Cu1 Fe1 Sb4 [P2/m]; r2SCAN; Sb 5p orbital occupancy per atom 3.4; mean energy of the filled antimony 5p states measured from the Fermi level -3.15 eV
Al1 K2 O4 Tl1 [I-4]; r2SCAN; ΔE(VB1–VB2) 0.11 eV
Li1 N4 Pu2 Sr1 [Cmcm]; r2SCAN; magnitude of e²qQ/h at the Sr site 18.6 MHz; maximum strontium nuclear quadrupole resonance (NQR) frequency 3.08 MHz
Be1 Ca2 P2 [Cmc21]; HSE06; computed minimum direct band gap 1.59 eV; ρ 2.37 g/cm^3; E_compound − E_competing phases 34 meV/atom
Co2 Nb2 Ti1 W1 [I4mm], (001)-plane biaxial strain: +1.5%; HISS; density of states N(E) averaged over approximately EF ± 0.4 eV 0.594 states/eV per atom; energy relative to the unstrained structure 9.854 meV/atom; ⟨σ∥⟩ (tension positive) 7.152 GPa
C10H4Cl4N2O2 [C2/c], at 1.5 GPa; TASK; computed bandgap energy 3.1 eV
Hf1 Pd1 Zr1 [P4/nmm]; r2SCAN; reflectance dip wavelength 440 nm; dip reflectance 54 %
Cs2 In1 O4 Tl1 [I-4]; r2SCAN; ρ 6.28 g/cm^3; cohesive energy of the solid 3.52 eV per atom
Sr3Ni2Sn3 [C2/m]; r2SCAN; spectral extent of optical hyperbolicity 0.00 eV; mean interband ε″ (800–2500 nm) 33
C10H8FNO2S [P-1]; r²SCAN+rVV10; computed bandgap energy 4.3 eV
Ba1 Cl10 Pb4 [R-3m]; r²SCAN+rVV10; average volume per atom 29 Å^3/atom
monoclinic CaGa4O7(100) on orthorhombic SiSe2(110); r²SCAN+rVV10 with HSE06 band edges; VBM of CaGa4O7 relative to SiSe2 -0.465 eV; CBM of CaGa4O7 relative to SiSe2 1.36 eV